When Rh5PtGa4 (space group P4/mmm) is calculated with r²SCAN, the absolute local spin moment on Rh including SOC is 0.02 μB, the absolute local spin moment on Pt including SOC is 0.03 μB and the total spin magnetic moment with spin-orbit coupling is 0.09 μB per formula unit.
When Na2MnNpCl8 (space group P2/m) is calculated with r²SCAN+U+rVV10, the absolute local spin moment on Mn including SOC is 4.40 μB, the absolute local spin moment on Np including SOC is 2.72 μB and the total spin magnetic moment with spin-orbit coupling is 7.87 μB per formula unit.
We ran r²SCAN on Ra3Cr2H12 (space group P-3m1) and found that its absolute local spin moment on Cr including SOC is 2.09 μB.
When Ni4PtSn (space group P6/mmm) is calculated with r²SCAN, the absolute local spin moment on Ni including SOC is 0.57 μB, the absolute local spin moment on Pt including SOC is 0.14 μB and the total spin magnetic moment with spin-orbit coupling is 2.19 μB per formula unit.